Formula	Functional	Conventional cell volume (Z = 8) [Å³]
Al2ZnO4 spinel	HSEsol	516.9